{"formula": "TaZrSe2Te2", "sg": "#10", "xc": "GGA-PBEsol", "conventional cell volume (Z = 1) [Å³]": 150.1, "volume per atom [Å³]": 25.02}
{"formula": "Pd4Ni5Zr3", "sg": "#38", "xc": "r2SCAN meta-GGA", "conventional cell volume [Å³]": 687.4, "number of atoms in the cell": 48}
{"formula": "Rh2Nb3Li19Te5", "sg": "#99", "xc": "r2SCAN meta-GGA", "conventional cell volume (Z = 2) [Å³]": 1205}
{"formula": "Mo3HfO8", "sg": "#156", "xc": "r2SCAN meta-GGA", "conventional cell volume (12 atoms) [Å³]": 137.5}
{"formula": "CaRhSb", "sg": "Pnma", "xc": "r2SCAN+rVV10", "volume of the unit cell (12 atoms) [Å³]": 257.4}
{"formula": "Pd4GeSi", "sg": "P4mm", "xc": "HSE06 hybrid DFT", "volume of the unit cell [Å³]": 89.55, "number of formula units Z": 1}
{"formula": "CuAgAuPd", "sg": "#99", "xc": "PET-MAD-S 1.6 (machine-learned potential)", "volume of the conventional unit cell [Å³]": 61.56, "number of atoms in the cell": 4}
{"formula": "MgGd3O", "sg": "R-3m", "xc": "HSE06 hybrid DFT", "unit cell volume (hexagonal axes) [Å³]": 352.5, "number of atoms in the cell": 15, "volume per atom [Å³]": 23.50}
{"formula": "Rb2CrGe3O9", "sg": "R3", "xc": "PBE+U", "volume of the unit cell (hexagonal axes, 90 atoms) [Å³]": 1495, "volume per atom [Å³]": 16.61}
{"formula": "KNi2In9", "sg": "P6/mmm", "xc": "MACE-MPA-0 (machine-learned potential)", "volume of the unit cell [Å³]": 298.6, "number of atoms in the cell": 12}
{"formula": "Ni4MnPtFe2", "sg": "#123", "xc": "GGA-PBEsol", "unit cell volume (Z = 1) [Å³]": 91.86, "volume per atom [Å³]": 11.48}
{"formula": "Hg3ZnSe4", "sg": "#38", "xc": "PET-MAD-S 1.6 (machine-learned potential)", "unit-cell volume [Å³]": 445.6, "number of formula units Z": 2}
{"formula": "Na3VP3O9N", "sg": "P213", "xc": "r2SCAN+U", "unit cell volume [Å³]": 836.4, "number of atoms in the cell": 68}
{"formula": "Na2MnSnSe4", "sg": "I-4", "xc": "GGA-PBEsol", "unit-cell volume (16 atoms) [Å³]": 450.0, "volume per atom [Å³]": 28.12}
{"formula": "InCuAl2O5", "sg": "#156", "xc": "rev-vdW-DF2", "unit-cell volume [Å³]": 96.55, "number of formula units Z": 1}
{"formula": "In3AsSb2", "sg": "#44", "xc": "GGA-PBE", "volume of the conventional unit cell (12 atoms) [Å³]": 409.3}